Calculated properties

compound, symmetry, system, method, remark, result, measured
C24H24N6O8S2Zn, P-1, -, r²SCAN+rVV10, -, energy offset between the first and second valence bands 0.20 eV, -
CsGaCdBr6, P312, -, DFT (r2SCAN), -, min. optical phonon freq. at Γ (imag. as negative) 36.00 cm^-1, -
Y2Co2SnGeC, "Cm, monoclinic", -, DFT (r2SCAN), -, main component Vzz of the EFG tensor at C -3.05 ×10²¹ V/m²; asymmetry parameter of the electric field gradient at C 0.36, -
AgZnAsO4, "I-4, tetragonal", mobile holes (h⁺), r²SCAN + SOC, -, highest power factor normalised by the relaxation time at room temperature 27 ×10¹⁰ W/(m K² s); highest power factor normalised by the relaxation time at 600 K 42 ×10¹⁰ W/(m K² s); highest power factor normalised by the relaxation time at 900 K 43 ×10¹⁰ W/(m K² s), -
Fe5Al4Si, "R-3m, rhombohedral", -, revTPSS, -, mass per unit volume 6.18 g/cm³; density of states at the Fermi level 0.84 per eV per atom, -
48.1Al2O3-28.1TiO2-23.7HfO2 glass (mol%), -, -, r²SCAN+rVV10, a learned potential made the glass, "constant-volume specific heat (harmonic approximation, 100 K) 0.172 J/(g K); constant-volume specific heat (harmonic approximation, 150 K) 0.294 J/(g K); constant-volume specific heat (harmonic approximation, 200 K) 0.399 J/(g K); constant-volume specific heat (harmonic approximation, 250 K) 0.484 J/(g K); constant-volume specific heat (harmonic approximation, 300 K) 0.549 J/(g K); constant-volume specific heat (harmonic approximation, 400 K) 0.638 J/(g K)", -
DyAl3Cl12, "P3112, trigonal", "Mg-for-Al substitution, site 3b, fractional coordinates 0.93, 0.07, 5/6, defect E_form minimized over allowed chemical potentials", r²SCAN+rVV10 with HSE06 band edges, further charges may be stable, formation energy with the Fermi level at midgap 0.38 eV, -
ZrAg4, -, "(001)-cut slab, around 14 Å thick, {110} surface in the parent cubic setting", DFT (PBEsol), -, a-axis lattice constant 2.909 angstrom; unit-cell edge length b 4.150 angstrom; ⟨dNN⟩ 2.827 angstrom; thickness excluding van der Waals radii 12.91 angstrom, -
ScMnCo, "Imma, orthorhombic", -, DFT (r2SCAN), -, modulus of rigidity (G) 55.8 GPa; Young modulus 142 GPa; Poisson coefficient 0.28; mass per unit volume 5.85 g/cm³; bulk modulus −V(∂P/∂V) 105 GPa; universal anisotropic index 0.63, -
WC-type NbN, -, dilute solid solution of cobalt, DFT (r2SCAN), it replaces Nb, solution energy E_sol at solute saturation 2.00 eV; misfit volume ΔV -3.1 Å³ per solute atom; solute magnetic moment 1.6 μ_B, -
bcc K, -, -, DFT (r2SCAN), -, bulk modulus B 4 GPa, "bulk modulus 3.1 GPa (bcc, 298 K)"
Hf5Mo, "Cmmm, orthorhombic", using the Ta5Mo cell parameters, DFT (PBEsol), -, min. optical phonon freq. at Γ (imag. as negative) 47.11 cm^-1, -
Y5Rh2O12, C2/m, -, hybrid DFT (HSE06), -, computed band gap 0.79 eV, -
graphite/1L Sb2Te3, -, -, r²SCAN+rVV10, -, unrelaxed separation energy per unit area 0.281 J/m²; vertical distance between the monolayer and the surface 3.59 angstrom; contact work function 4.34 eV; vacuum level shift on adding the 2D layer 0.290 eV, -
Cd2Zn4SeTe5, P3m1, -, Stillinger-Weber (force field), -, bulk modulus B 51 GPa, -
FeInCr2O8, C2/m, -, r²SCAN+U, -, average Bader volume of Fe 7.9 Å³; average Bader volume of In 11.7 Å³; average Bader volume of Cr 7.7 Å³; average Bader volume of O 14.7 Å³, -